DFT results

Within vdW-DF3-opt1, TiHfGe2O8 [I-4, no. 82] is found to have a unit cell volume of 237.7 Å³, a number of formula units Z of 2 and a volume per atom of 9.902 Å³.
Heusler SnTiCo2 [Fm-3m, no. 225] was studied in HSE06, where its conventional cell volume equals 226.1 Å³, its number of formula units Z equals 4 and its volume per atom equals 14.13 Å³.
Ca2MnPt3Ge4 [P-4m2] was studied in r2SCAN, where its unit-cell volume equals 188.0 Å³ and its number of formula units Z equals 1.
Within r2SCAN, cobalt (Co) [Fm-3m, no. 225] is found to have a unit cell volume (4 atoms) of 43.41 Å³.
Within optB88-vdW, In2AlGaAs2Sb2 [Pm] is found to have a cell volume of 240.5 Å³ and a number of atoms in the cell of 8.
ordered SrGa1.5Al2.5 [P-4m2, no. 115] was studied in r2SCAN, where its unit cell volume (10 atoms) equals 215.0 Å³.
SbTe2 [C2/m, no. 12] was studied in r2SCAN+D3(BJ), where its unit cell volume equals 817.2 Å³, its number of atoms in the cell equals 24 and its volume per atom equals 34.05 Å³.
Within r2SCAN, SnGaAgSe4 [I-4, no. 82] is found to have a conventional cell volume of 384.7 Å³, a number of formula units Z of 2 and a volume per atom of 27.48 Å³.
CuRhTi [C2/c, no. 15] was studied in r2SCAN, where its volume of the conventional unit cell equals 166.0 Å³ and its number of atoms in the cell equals 12.
Within r2SCAN, V2HfLi2O5 [P-1, no. 2] is found to have a volume of the unit cell of 193.0 Å³ and a number of formula units Z of 2.
Ag2CS3 [P21/m, no. 11] was studied in rVV10, where its cell volume V (Z = 2) equals 251.3 Å³.
Au4Ag3CdIn [Cm] was studied in SevenNet-l3i5 (machine-learned potential), where its volume of the conventional unit cell equals 338.3 Å³, its number of atoms in the cell equals 18 and its volume per atom equals 18.80 Å³.
Within PBE, VNiGe [Pnma] is found to have a volume of the unit cell (12 atoms) of 157.7 Å³ and a volume per atom of 13.14 Å³.
SrZn [R-3m] was studied in MACE-MPA-0 (machine-learned potential), where its volume of the conventional unit cell (hexagonal axes) equals 417.5 Å³ and its number of formula units Z equals 6.
Zn2CdMg3Te6 [Cm, no. 8] was studied in PBEsol, where its unit cell volume equals 759.9 Å³, its number of atoms in the cell equals 24 and its volume per atom equals 31.66 Å³.
Within r2SCAN+rVV10, Si4H11O2(OH) [P1] is found to have a cell volume V (19 atoms) of 223.2 Å³.